Q: What does DFT-r2SCAN give for BaCuMgSe3 in Cmcm?
A: The free-carrier plasma energy without interband screening is 1.88 eV, the minimum unscreened plasma energy over polarizations is 1.36 eV, the lowest plasmon energy ħω_pl is 1.37 eV, the width of the transparency window above the plasmon is 0.00 eV, the absorptance averaged over the solar spectrum in the opaque limit is 75 % and the VLT (10 nm film) is 92 %.

Q: What does DFT-r2SCAN give for SrZnGaAl2 in Imm2?
A: The free-carrier plasma energy without interband screening is 4.68 eV, the minimum unscreened plasma energy over polarizations is 3.07 eV, the lowest plasmon energy ħω_pl is 12.70 eV, the absorptance averaged over the solar spectrum in the opaque limit is 42 %, the VLT (10 nm film) is 17 % and the width of the energy range where the principal components of Re ε differ in sign is 0.00 eV.

Task: estimate the DFT-r2SCAN result for Fe4Si2Ti in P42/mnm.
Answer: free-carrier plasma energy without interband screening 3.08 eV, minimum unscreened plasma energy over polarizations 2.40 eV, lowest plasmon energy ħω_pl 18.86 eV, −ε′/ε″ (633 nm) 0.06, absorptance averaged over the solar spectrum in the opaque limit 40 % and VLT (10 nm film) 20 %

Q: What does DFT-r2SCAN give for Fe2GaMn in I4/mmm?
A: The free-carrier plasma energy without interband screening is 6.11 eV, the minimum unscreened plasma energy over polarizations is 6.02 eV, the lowest plasmon energy ħω_pl is 17.33 eV, the −ε′/ε″ (633 nm) is 0.44, the absorptance averaged over the solar spectrum in the opaque limit is 36 % and the VLT (10 nm film) is 31 %.

Q: What does DFT-r2SCAN give for FeMnSbTi in F-43m?
A: The free-carrier plasma energy without interband screening is 3.25 eV, the lowest plasmon energy ħω_pl is 18.52 eV, the absorptance averaged over the solar spectrum in the opaque limit is 46 %, the VLT (10 nm film) is 19 % and the average interband ε₂ between 800 and 2500 nm is 23.

Task: estimate the DFT-r2SCAN result for V5W7 in C2/m.
Answer: free-carrier plasma energy without interband screening 6.55 eV, minimum unscreened plasma energy over polarizations 6.23 eV, lowest plasmon energy ħω_pl 15.90 eV, −ε′/ε″ (633 nm) 0.03, absorptance averaged over the solar spectrum in the opaque limit 36 % and VLT (10 nm film) 19 %

Q: What does DFT-r2SCAN give for Fe5Ni in P4/mmm?
A: The free-carrier plasma energy without interband screening is 6.65 eV, the minimum unscreened plasma energy over polarizations is 6.21 eV, the lowest plasmon energy ħω_pl is 8.75 eV, the −ε′/ε″ (633 nm) is 0.14, the absorptance averaged over the solar spectrum in the opaque limit is 36 % and the VLT (10 nm film) is 22 %.

Task: estimate the DFT-r2SCAN result for As4PdRh3Sr2 in P-4m2.
Answer: free-carrier plasma energy without interband screening 4.18 eV, minimum unscreened plasma energy over polarizations 2.86 eV, lowest plasmon energy ħω_pl 15.80 eV, −ε′/ε″ (633 nm) 0.48, absorptance averaged over the solar spectrum in the opaque limit 41 % and VLT (10 nm film) 44 %

Q: What does DFT-r2SCAN give for AuBa2Ge3 in P-6m2?
A: The free-carrier plasma energy without interband screening is 3.96 eV, the minimum unscreened plasma energy over polarizations is 1.31 eV, the lowest plasmon energy ħω_pl is 11.22 eV, the −ε′/ε″ (633 nm) is 0.22, the absorptance averaged over the solar spectrum in the opaque limit is 49 % and the VLT (10 nm film) is 45 %.

Task: estimate the DFT-r2SCAN result for GeNSc2 in R-3m.
Answer: free-carrier plasma energy without interband screening 4.17 eV, minimum unscreened plasma energy over polarizations 2.35 eV, lowest plasmon energy ħω_pl 14.49 eV, −ε′/ε″ (633 nm) 0.13 and absorptance averaged over the solar spectrum in the opaque limit 46 %